Simulation summary

Y2Si2O7 (yttrium disilicate) (Fd-3m, no. 227) | DFT (r2SCAN) | total magnetic moment per formula unit 0.00 μB
iron gallium iridium oxide Fe3GaIr2O9 (P63/mcm, no. 193) | DFT (r2SCAN) (remark: the magnetic order is undecided) | total spin moment per formula unit 5.00 μB
YMg2In3 (Immm) | DFT (r2SCAN) (remark: the magnetic order is undecided) | magnetic moment per formula unit 0.46 μB
Ni-Cu-Zn compound Ni14CuZn (Amm2, no. 38) | DFT (r2SCAN) | net magnetic moment 9.05 μB/formula unit
rubidium rhenium hydride Rb3ReH6 (Fm-3m, no. 225) | PBEsol+SOC (remark: another spin order may be lower) | net moment 1.90 μB per formula unit
Co-Ir-Fe compound CoIr4Fe3 (I4/mmm, no. 139) | v2-sregTM (remark: doubtful; another spin order may be lower) | total magnetic moment 7.69 μB per formula unit
hafnium tungsten telluride Hf2WTe2 (I4/mmm, no. 139) | r2SCAN+rVV10 | total magnetic moment 0.00 μB per formula unit
Be2TaVP2 (P-6m2) | DFT (LDA) | total spin moment per formula unit 0.19 μB
Hg4Se3S (Pmn21, no. 31) | r2SCAN+rVV10 | magnetic moment 0.00 μB/formula unit
Ba16Te7SeO40 (P-1, no. 2) | r2SCANh | magnetic moment 0.00 μB/formula unit
Ca2SiO4 (dicalcium silicate) (Fd-3m, no. 227) | DFT (r2SCAN) | magnetic moment 0.00 μB/formula unit
V2TiHgSr2O10 (P-1, no. 2) | B3LYP | total spin moment per formula unit 0.00 μB